According to r2SCAN+rVV10, harmonic, LaYCF (P-3m1) has an ω_upper/ω_lower of the lowest phonon gap (r2SCAN, 1 if none) of 1.22, a r2SCAN-calculated energy of zero-point motion of 43.9 meV atom⁻¹ and an entropy of lattice vibrations at 298 K at the r2SCAN level of 110.0 J/(mol K). At the r2SCAN+rVV10, harmonic level, Tb5O4I3Cl4 (P3) shows an ω_upper/ω_lower of the lowest phonon gap (r2SCAN, 1 if none) of 1.04, a r2SCAN-calculated energy of zero-point motion of 39.3 meV atom⁻¹ and an entropy of lattice vibrations at 298 K at the r2SCAN level of 528 J/(mol K). According to r2SCAN+rVV10, harmonic, MgReH9 (R3) has an ω_upper/ω_lower of the lowest phonon gap (r2SCAN, 1 if none) of 1.15, a r2SCAN-calculated energy of zero-point motion of 183.9 meV atom⁻¹, an entropy of lattice vibrations at 298 K at the r2SCAN level of 119 J/(mol K) and a harmonic vibrational heat capacity at 298 K calculated with r2SCAN of 108 J/(mol K). At the r2SCAN, harmonic level, Pb2K2S3 (I2_13) shows an ω_upper/ω_lower of the lowest phonon gap (r2SCAN, 1 if none) of 1.49, a r2SCAN-calculated energy of zero-point motion of 23.7 meV atom⁻¹ and an entropy of lattice vibrations at 298 K at the r2SCAN level of 298.9 J/(mol K). At the r2SCAN, harmonic level, BaK3HTe2 (I4mm) (element: Ba) shows an ω_upper/ω_lower of the lowest phonon gap (r2SCAN, 1 if none) of 3.77, a r2SCAN-calculated energy of zero-point motion of 33.5 meV atom⁻¹, an entropy of lattice vibrations at 298 K at the r2SCAN level of 292.6 J/(mol K), a harmonic vibrational heat capacity at 298 K calculated with r2SCAN of 156.8 J/(mol K), a r2SCAN Ba-projected mean phonon frequency ⟨ω⟩ of 70 cm^-1 and a one-dimensional root-mean-square displacement of barium at 298 K from r2SCAN of 0.130 Å. According to r2SCAN+rVV10, harmonic, PbPo (Fm-3m) has an ω_upper/ω_lower of the lowest phonon gap (r2SCAN, 1 if none) of 1, a r2SCAN-calculated energy of zero-point motion of 10.7 meV atom⁻¹, an entropy of lattice vibrations at 298 K at the r2SCAN level of 118.0 J/(mol K) and a harmonic vibrational heat capacity at 298 K calculated with r2SCAN of 49.6 J/(mol K). At the r2SCAN, harmonic level, ZnCa2Li (Fm-3m) shows an ω_upper/ω_lower of the lowest phonon gap (r2SCAN, 1 if none) of 1.4, a r2SCAN-calculated energy of zero-point motion of 27.2 meV atom⁻¹ and an entropy of lattice vibrations at 298 K at the r2SCAN level of 150.8 J/(mol K). According to r2SCAN+rVV10, harmonic, BaPtBi (P-6m2) has an ω_upper/ω_lower of the lowest phonon gap (r2SCAN, 1 if none) of 1.16, a r2SCAN-calculated energy of zero-point motion of 14.6 meV atom⁻¹ and an entropy of lattice vibrations at 298 K at the r2SCAN level of 157.5 J/(mol K). At the r2SCAN, harmonic level, Be2MgN2 (P-3m1) shows an ω_upper/ω_lower of the lowest phonon gap (r2SCAN, 1 if none) of 1, a r2SCAN-calculated energy of zero-point motion of 104.6 meV atom⁻¹, an entropy of lattice vibrations at 298 K at the r2SCAN level of 42.5 J/(mol K) and a harmonic vibrational heat capacity at 298 K calculated with r2SCAN of 71.0 J/(mol K). At the r2SCAN, harmonic level, SrLiN (P4_2/mmc) shows an ω_upper/ω_lower of the lowest phonon gap (r2SCAN, 1 if none) of 1.22, a maximum phonon frequency (r2SCAN) of 647 cm^-1, a lowest zone-center optical phonon frequency (r2SCAN, negative if imaginary) of 118 cm^-1, a harmonic vibrational heat capacity at 298 K calculated with r2SCAN of 62.1 J/(mol K), a r2SCAN Sr-projected mean phonon frequency ⟨ω⟩ of 133 cm^-1 and a one-dimensional root-mean-square displacement of strontium at 298 K from r2SCAN of 0.09 Å. According to r2SCAN, harmonic, alpha-GaLiO2 has an ω_upper/ω_lower of the lowest phonon gap (r2SCAN, 1 if none) of 1, a r2SCAN-calculated energy of zero-point motion of 68.9 meV atom⁻¹, an entropy of lattice vibrations at 298 K at the r2SCAN level of 64.8 J/(mol K) and a harmonic vibrational heat capacity at 298 K calculated with r2SCAN of 75.6 J/(mol K). At the r2SCAN, harmonic level, RhRuSb2 (P2_1/c) (element: Sb) shows an ω_upper/ω_lower of the lowest phonon gap (r2SCAN, 1 if none) of 1, a r2SCAN-calculated energy of zero-point motion of 29.4 meV atom⁻¹, an entropy of lattice vibrations at 298 K at the r2SCAN level of 135.6 J/(mol K), a r2SCAN Sb-projected mean phonon frequency ⟨ω⟩ of 154 cm^-1, a ⟨F⟩_Sb (r²SCAN) of 189 N/m and a one-dimensional root-mean-square displacement of antimony at 0 K from r2SCAN of 0.0322 Å. According to r2SCAN+rVV10, harmonic, RhTcSb2 (Pmn2_1) (element: Sb) has an ω_upper/ω_lower of the lowest phonon gap (r2SCAN, 1 if none) of 1, a r2SCAN-calculated energy of zero-point motion of 30.2 meV atom⁻¹, an entropy of lattice vibrations at 298 K at the r2SCAN level of 133.6 J/(mol K), a r2SCAN Sb-projected mean phonon frequency ⟨ω⟩ of 160 cm^-1, a ⟨F⟩_Sb (r²SCAN) of 204 N/m and a one-dimensional root-mean-square displacement of antimony at 0 K from r2SCAN of 0.0317 Å. According to r2SCAN, harmonic, fcc ScH2 (element: Sc) has an ω_upper/ω_lower of the lowest phonon gap (r2SCAN, 1 if none) of 3.05, a r2SCAN-calculated energy of zero-point motion of 150.9 meV atom⁻¹, an entropy of lattice vibrations at 298 K at the r2SCAN level of 27.9 J/(mol K), a harmonic vibrational heat capacity at 298 K calculated with r2SCAN of 29.7 J/(mol K), a r2SCAN Sc-projected mean phonon frequency ⟨ω⟩ of 219 cm^-1 and a one-dimensional root-mean-square displacement of scandium at 298 K from r2SCAN of 0.07 Å. According to r2SCAN+rVV10, harmonic, Ca9Rb2Se9 (I4/mmm) has an ω_upper/ω_lower of the lowest phonon gap (r2SCAN, 1 if none) of 1, a r2SCAN-calculated energy of zero-point motion of 26.1 meV atom⁻¹ and an entropy of lattice vibrations at 298 K at the r2SCAN level of 760 J/(mol K). According to r2SCAN, harmonic, baddeleyite-type TiO2 has an ω_upper/ω_lower of the lowest phonon gap (r2SCAN, 1 if none) of 1, a r2SCAN-calculated energy of zero-point motion of 77.5 meV atom⁻¹ and an entropy of lattice vibrations at 298 K at the r2SCAN level of 43.2 J/(mol K). As measured, TiO2 (phase not stated) has a standard entropy of 50.33 J/(mol K) (298 K).